When Tb incorporated on the Hg sublattice (Tb_Hg) in tetragonal MgHgSi2P4 (I-4) (at the chemical potential limit most favorable to the defect) is calculated with r2SCAN with HSE06 band edges, the energy of defect formation with the Fermi level at the gap centre is 1.54 eV.

When Zr incorporated on the La sublattice (Zr_La) in monoclinic La2MgTiO6 (P2_1/c) (at the chemical potential limit most favorable to the defect) is calculated with r2SCAN with HSE06 band edges (remark: further charges may be stable), the energy of defect formation with the Fermi level at the gap centre is -0.17 eV.

We ran r2SCAN with HSE06 band edges on a Mo vacancy (V_Mo) in scheelite-type BaMoO4 (I4_1/a) (at the chemical potential limit most favorable to the defect) and found that its energy of defect formation with the Fermi level at the gap centre is 4.75 eV.

When Ni vacancy in Hf3Ni4Bi4 (I-42m) (in the growth that favours it most) is calculated with r2SCAN with HSE06 band edges, the energy of defect formation with the Fermi level at the gap centre is 0.73 eV.

We ran r2SCAN+rVV10 with HSE06 band edges on As on S's site in BPS4 (I222) (in the growth that favours it most) and found that its energy of defect formation with the Fermi level at the gap centre is 2.14 eV.

When Mg on the Ba site (Mg_Ba) in hexagonal Ba3MgSb2O9 (P6_3/mmc) (4f site at (1/3, 2/3, 0.09), at the chemical potential limit minimizing the defect formation energy) is calculated with r2SCAN with HSE06 band edges, the energy of defect formation with the Fermi level at the gap centre is 2.14 eV.

We ran r2SCAN with HSE06 band edges on a H interstitial (H_i) in orthorhombic LaInS3 (Pnma) (at the chemical potential limit most favorable to the defect) and found that its energy of defect formation with the Fermi level at the gap centre is 1.00 eV.

We ran r2SCAN+rVV10 with HSE06 band edges on a native Te interstitial (Te_i) in monoclinic Y4GeTe4 (C2/m) (at the chemical potential limit most favorable to the defect) (remark: further charges may be stable) and found that its energy of defect formation with the Fermi level at the gap centre is 2.64 eV.

We ran r2SCAN with HSE06 band edges on F on O's site in Sc11Nb3O24 (P1) (site 1a at 0.52 0.74 0.28, in the growth that favours it most) (remark: further charges may be stable) and found that its energy of defect formation with the Fermi level at the gap centre is -1.02 eV.

We ran r2SCAN+rVV10 with HSE06 band edges on N incorporated on the Se sublattice (N_Se) in tetragonal Zn2SnSe4 (I-4) (at the chemical potential limit most favorable to the defect) (remark: further charges may be stable) and found that its energy of defect formation with the Fermi level at the gap centre is 3.24 eV.

We ran r2SCAN with HSE06 band edges on Nd incorporated on the Sc sublattice (Nd_Sc) in double perovskite Ba2ScTaO6 (at the chemical potential limit most favorable to the defect) and found that its energy of defect formation with the Fermi level at the gap centre is 0.93 eV.

When a Bi vacancy (V_Bi) in rhombohedral BiInSe3 (R3m) (at the chemical potential limit most favorable to the defect) is calculated with r2SCAN+rVV10 with HSE06 band edges, the energy of defect formation with the Fermi level at the gap centre is 0.52 eV.

We ran r2SCAN+rVV10 with HSE06 band edges on In incorporated on the Sn sublattice (In_Sn) in orthorhombic SnO (Pmn2_1) (at the chemical potential limit most favorable to the defect) (remark: further charges may be stable) and found that its energy of defect formation with the Fermi level at the gap centre is 0.91 eV.

When Se on the Te site (Se_Te) in tetragonal ordered ZnTe0.5Se0.5 (P-4m2) (at the chemical potential limit most favorable to the defect) is calculated with r2SCAN+rVV10 with HSE06 band edges, the energy of defect formation with the Fermi level at the gap centre is -0.07 eV.

We ran r2SCAN with HSE06 band edges on N on Sb's site in PtSiSb (Pbca) (in the growth that favours it most) (remark: further charges may be stable) and found that its energy of defect formation with the Fermi level at the gap centre is 4.87 eV.

When N incorporated on the S sublattice (N_S) in orthorhombic CaY2S4 (Pnma) (growth environment most conducive to this defect, lattice site 4c (0.47, 0.25, 0.12)) is calculated with r2SCAN with HSE06 band edges, the energy of defect formation with the Fermi level at the gap centre is 1.65 eV.

We ran r2SCAN with HSE06 band edges on Mg incorporated on the Ga sublattice (Mg_Ga) in cubic ordered Ga0.875Al0.125P (F-43m) (Wyckoff position 24g (0.0, 0.25, 0.25), chemical potential limit giving the lowest defect formation energy) and found that its energy of defect formation with the Fermi level at the gap centre is 0.43 eV.

When Se vacancy in Ag2PSe3 (P212121) (site 4a at 0.24 0.2 0.79, in the growth that favours it most) is calculated with r2SCAN with HSE06 band edges, the energy of defect formation with the Fermi level at the gap centre is 0.70 eV.

When a N vacancy (V_N) in monoclinic Zn2Sn2As3N (C2) (equilibrated with the crystal's decomposition phases) is calculated with r2SCAN with HSE06 band edges (remark: further charges may be stable), the energy of defect formation with the Fermi level at the gap centre is 0.25 eV.

We ran r2SCAN+rVV10 with HSE06 band edges on N incorporated on the Te sublattice (N_Te) in orthorhombic BaMgTe2 (Pnma) (growth environment most conducive to this defect, lattice site 4c (0.13, 0.25, 0.75)) and found that its energy of defect formation with the Fermi level at the gap centre is 2.23 eV.

We ran r2SCAN with HSE06 band edges on N incorporated on the Se sublattice (N_Se) in monoclinic Sr2Sb2O2Se3 (C2/m) (4i site at (0.37, 0, 0.3), under the growth conditions most favorable for the defect) (remark: By its imaginary polar vibration the perfect crystal would distort at 0 K, and these numbers are for the undistorted form) and found that its energy of defect formation with the Fermi level at the gap centre is 2.27 eV.

We ran r2SCAN+rVV10 with HSE06 band edges on a Cu vacancy (V_Cu) in orthorhombic BaYCuSe3 (Cmcm) (at the chemical potential limit most favorable to the defect) and found that its energy of defect formation with the Fermi level at the gap centre is -0.12 eV.

We ran r2SCAN with HSE06 band edges on Cl on O's site in LiCuCO3 (P21/c) (site 4e at 0.14 -0.0 0.32, in the growth that favours it most) and found that its energy of defect formation with the Fermi level at the gap centre is 2.24 eV.

We ran r2SCAN+rVV10 with HSE06 band edges on a H interstitial (H_i) in rhombohedral ScSiSe3 (R-3) (at the chemical potential limit most favorable to the defect) and found that its energy of defect formation with the Fermi level at the gap centre is 1.38 eV.

When S on the Bi site (S_Bi) in tetradymite Bi2Te2S (at the chemical potential limit most favorable to the defect) is calculated with r2SCAN+rVV10 with HSE06 band edges (remark: further charges may be stable), the energy of defect formation with the Fermi level at the gap centre is 1.65 eV.

When Cu on the Mg site (Cu_Mg) in tetragonal MgCuAs (P4/nmm) (at the chemical potential limit most favorable to the defect) is calculated with r2SCAN with HSE06 band edges, the energy of defect formation with the Fermi level at the gap centre is 0.22 eV.

We ran r2SCAN with HSE06 band edges on Li on Ca's site in CaGe(BO3)2 (R-3) (in the growth that favours it most) (remark: further charges may be stable) and found that its energy of defect formation with the Fermi level at the gap centre is 0.54 eV.

We ran r2SCAN+rVV10 with HSE06 band edges on a native I interstitial (I_i) in monoclinic HfI4 (C2/c) (at the chemical potential limit most favorable to the defect) and found that its energy of defect formation with the Fermi level at the gap centre is 2.76 eV.

We ran r2SCAN+rVV10 with HSE06 band edges on Ta incorporated on the Zr sublattice (Ta_Zr) in 1T-ZrS2 (P-3m1) (at the chemical potential limit most favorable to the defect) (remark: further charges may be stable) and found that its energy of defect formation with the Fermi level at the gap centre is 0.09 eV.

When a Ba vacancy (V_Ba) in cubic Ba2AlNbO6 (Fm-3m) (at the chemical potential limit most favorable to the defect) is calculated with r2SCAN with HSE06 band edges (remark: further charges may be stable), the energy of defect formation with the Fermi level at the gap centre is 1.72 eV.

When Ni on Zr's site in Zr2SeS3 (C2/m) (site 4i at 0.25 0 0.12, in the growth that favours it most) is calculated with r2SCAN+rVV10 with HSE06 band edges (remark: further charges may be stable), the energy of defect formation with the Fermi level at the gap centre is 1.78 eV.

We ran r2SCAN with HSE06 band edges on a native O interstitial (O_i) in tetragonal garnet CaGeO3 (at the chemical potential limit most favorable to the defect) and found that its energy of defect formation with the Fermi level at the gap centre is 2.92 eV.